At the SevenNet-0 (machine-learned potential) level, CrF6MgRb (space group P312) shows a volume of the conventional unit cell (9 atoms) of 152.7 Å³ and a volume per atom of 16.96 Å³.

According to r2SCAN+rVV10, ClCrMnTe2 (space group Pnma) has a volume of the conventional unit cell of 490.4 Å³ and a number of formula units Z of 4.

According to r2SCAN+rVV10, AgBr6Li2Sc (space group R3) has a volume of the conventional unit cell (hexagonal axes) of 745.2 Å³ and a number of formula units Z of 3.

At the GGA-PBEsol level, C2Hf2Nb (space group R-3m) shows a volume of the conventional unit cell (hexagonal axes) of 208.3 Å³ and a number of formula units Z of 3.